{"compound": "monoclinic SrGaTaO5", "space_group": "No. 15", "method": "r²SCAN", "me* (DOS) [m₀]": 0.84, "NC (300 K) [cm^-3]": 1.9e+19, "energy separation to the next conduction band [eV]": 0.30, "hole eff. mass [m₀]": 3.1, "mh* (DOS) [m₀]": 5.5, "hole effective density of states (Nv) at 300 K [cm^-3]": 3.2e+20}
{"compound": "rhombohedral K3Tl3PtO8", "space_group": "No. 166", "method": "r²SCAN", "me* (DOS) [m₀]": 0.56, "NC (300 K) [cm^-3]": 1.1e+19, "energy separation to the next conduction band [eV]": 1.67, "hole eff. mass [m₀]": 2.1, "mh* (DOS) [m₀]": 3.6, "hole effective density of states (Nv) at 300 K [cm^-3]": 1.7e+20}
{"compound": "monoclinic KTlAgCl6", "space_group": "No. 5", "method": "r2SCAN+rVV10", "me* (DOS) [m₀]": 7.8, "NC (300 K) [cm^-3]": 5.4e+20, "energy offset of the next same-spin conduction band [eV]": 1.25, "hole eff. mass [m₀]": 12, "mh* (DOS) [m₀]": 10, "hole effective density of states (Nv) at 300 K [cm^-3]": 8.4e+20}
{"compound": "orthorhombic C9H11ClCu2O10", "space_group": "No. 63", "method": "r2SCAN+rVV10", "me* (DOS) [m₀]": 12, "NC (300 K) [cm^-3]": 1.1e+21, "energy offset of the next same-spin conduction band [eV]": 0.00, "hole eff. mass [m₀]": 15, "mh* (∥ layers) [m₀]": 14, "mh* (DOS) [m₀]": 10}